Calculated properties

When LaMnO3 (P63/mmc) is calculated with HSE06, the calculated least direct gap is 0.97 eV.
When dilute B incorporated on the Si sublattice in ordered NiGe0.25Si0.75 (P21/m) is calculated with r2SCAN, the heat of solution at saturation is 1.12 eV and the change of volume is -6.6 Å³ per solute atom.